{"formula": "GeAsTe", "sg": "C2/m", "xc": "HSE06 with spin-orbit coupling", "signed inversion gap at the HSE06 level (positive if normal, negative if inverted) [eV]": -0.67, "E_g (HSE06+SOC) [eV]": 0.00, "HSE06 topologically non-trivial gap [eV]": 0.00}
{"formula": "beta-PbO₂", "sg": "P4₂/mnm", "xc": "HSE06 with spin-orbit coupling", "signed inversion gap at the HSE06 level (positive if normal, negative if inverted) [eV]": 0.17, "E_g (HSE06+SOC) [eV]": 0.03, "HSE06 topologically non-trivial gap [eV]": 0.00}